trigonal NiSe$_2$ (nickel selenide) (P$\bar{3}$m1, No. 164), 2D form, 5 layers by PBEsol+DMFT -> linear specific heat coefficient γ 3.783 mJ/(mol K²)
Ni$_{50}$W$_{20}$B$_{30}$ amorphous alloy by r²SCAN (remark: a learned potential made the glass) -> phonon entropy at room temperature 2.98 k_B per atom, zero-point energy 52.8 meV/atom
tetragonal HfZrNb$_2$Sn$_2$ intermetallic (I4mm, No. 107), (100) facet, 4.0 Å film by PBEsol+DMFT -> linear specific heat coefficient γ 19.980 mJ/(mol K²)
Hf6FeAs2 (P-62m) by r²SCAN -> convex hull distance ΔE$_{hull}$ 38 meV/atom, crystal binding energy relative to isolated atoms 6.03 eV atom⁻¹, DOS at E$_F$ 0.57 per eV per atom, bare electronic specific heat coefficient γ 12.15 mJ/(mol K²), theoretical density 12.57 g/cc, formation energy with SOC -0.639 eV atom⁻¹
Ti4GeSiN2 (P-6m2) by r²SCAN -> convex hull distance ΔE$_{hull}$ 44 meV/atom, crystal binding energy relative to isolated atoms 5.91 eV atom⁻¹, DOS at E$_F$ 0.41 per eV per atom, bare electronic specific heat coefficient γ 7.76 mJ/(mol K²), theoretical density 5.32 g/cc
tetragonal Cu$_5$Al$_4$ intermetallic (I4/mmm, No. 139) by r²SCAN -> convex hull distance ΔE$_{hull}$ 74 meV/atom, crystal binding energy relative to isolated atoms 3.92 eV atom⁻¹, DOS at E$_F$ 0.30 per eV per atom, bare electronic specific heat coefficient γ 6.39 mJ/(mol K²), theoretical density 6.11 g/cc
rhombohedral LiCaRuGa$_3$ intermetallic (R3m, No. 160), -1.5% biaxial strain in the (0001) plane by PBEsol+DMFT -> linear specific heat coefficient γ 12.006 mJ/(mol K²)
tetragonal YScZn intermetallic (I4mm, No. 107) by r²SCAN -> convex hull distance ΔE$_{hull}$ 57 meV/atom, crystal binding energy relative to isolated atoms 3.43 eV atom⁻¹, DOS at E$_F$ 0.83 per eV per atom, bare electronic specific heat coefficient γ 5.88 mJ/(mol K²), theoretical density 4.70 g/cc
orthorhombic CdCu$_2$S$_2$SiTe$_2$ (Fmm2, No. 42) by r²SCAN -> molar heat capacity at constant volume at 50 K 71.2 J/(mol K), molar heat capacity at constant volume at 100 K 126.4 J/(mol K), molar heat capacity at constant volume at 200 K 170.4 J/(mol K), molar heat capacity at constant volume at 298 K 184.8 J/(mol K), molar heat capacity at constant volume at 600 K 195.2 J/(mol K), molar heat capacity at constant volume at 1000 K 198.4 J/(mol K)
cubic ReNiSn intermetallic (P$\bar{4}$3m, No. 215) by PBEsol+DMFT -> linear specific heat coefficient γ 9.735 mJ/(mol K²)
tetragonal Ti$_4$MoIn$_3$ intermetallic (P4/mmm, No. 123) by r²SCAN -> convex hull distance ΔE$_{hull}$ 40 meV/atom, crystal binding energy relative to isolated atoms 4.18 eV atom⁻¹, DOS at E$_F$ 0.56 per eV per atom, bare electronic specific heat coefficient γ 10.64 mJ/(mol K²), theoretical density 7.16 g/cc
monoclinic Hf$_3$Au$_2$Ga$_4$ intermetallic (C2/m, No. 12) by r²SCAN -> crystal binding energy relative to isolated atoms 4.64 eV atom⁻¹, DOS at E$_F$ 0.40 per eV per atom, bare electronic specific heat coefficient γ 8.46 mJ/(mol K²), theoretical density 12.7 g/cc, formation energy with SOC -0.514 eV atom⁻¹